DFT results

At the r²SCAN+DMFT at 600 K level, monoclinic Ba2VO4 (space group P2_1/c) shows a magnetic-ion character at the poorer band edge in DMFT, set to 0 if gapless or if a wide band determines the gap of 76 %. At the PBEsol+DMFT at 600 K level, Lu2V2O7 (space group P-1) (double counting: following, bands: pbesol, kelvin: 600) shows a magnetic-ion character at the poorer band edge in DMFT, set to 0 if gapless or if a wide band determines the gap of 11 %.